DFT results

Formula	Space group	Functional	Result
LuPt5	P6/mmm	r2SCAN meta-GGA	unit cell volume (6 atoms) 107.2 Å³
TiO2	P3221	LAK	unit cell volume (9 atoms) 181.1 Å³